Within DFT-PBEsol, Mg3ZnPb2S4Se2 (P1) is found to have a volume of the unit cell of 311.7 Å³, a number of formula units Z of 1 and a volume per atom of 25.97 Å³.
Nb<sub>3</sub>Cu (P4/nmm) was studied in HSE12, where its volume of the conventional unit cell (8 atoms) equals 132.2 Å³.
B1-MoN was studied in DFT-PBE, where its unit-cell volume (8 atoms) equals 81.26 Å³ and its volume per atom equals 10.16 Å³.
BaSnS<sub>3</sub> (P3m1) was studied in DFT-PBEsol, where its volume of the conventional unit cell equals 136.6 Å³ and its number of formula units Z equals 1.
LaCuZnAs<sub>2</sub> (P3m1) was studied in DFT-r2SCAN, where its unit-cell volume equals 105.8 Å³ and its number of atoms in the cell equals 5.
Within DFT-PBEsol, Mg<sub>5</sub>S<sub>3</sub>Se<sub>2</sub> (I-4m2) is found to have a volume of the conventional unit cell of 478.3 Å³ and a number of formula units Z of 2.
VO (I-4m2) was studied in DFT (LDA), where its unit cell volume (Z = 2) equals 39.69 Å³.
Within GFN1-xTB (tight binding), In<sub>2</sub>AlP<sub>2</sub>As (P3m1) is found to have a cell volume V (6 atoms) of 147.2 Å³ and a volume per atom of 24.53 Å³.
hexagonal close-packed Zn was studied in DFT (LDA), where its cell volume V (2 atoms) equals 25.93 Å³.
Within DFT-PBEsol, CuGa2Al3O8 (Cm) is found to have a conventional cell volume of 299.9 Å³, a number of formula units Z of 2 and a volume per atom of 10.71 Å³.
Within DFT-r2SCAN, Zn<sub>2</sub>B<sub>2</sub>O<sub>5</sub> (P-1) is found to have a unit cell volume of 173.3 Å³, a number of formula units Z of 2 and a volume per atom of 9.630 Å³.
AuCoO2 (R-3m) was studied in DFT-PBEsol, where its cell volume (hexagonal axes, 12 atoms) equals 129.3 Å³ and its volume per atom equals 10.77 Å³.